We ran DFT-r2SCAN on HfTiO4 (I41md) and found that its barrier height for polarisation switching, upper bound is 199 meV atom⁻¹, its upper limit on the depth of the polar energy well is 58.1 meV atom⁻¹, its ideal polarisation reversal field (upper limit) is 71.5 MV/cm and its excess energy of the non-polar reference phase over the polar crystal is 58.1 meV atom⁻¹.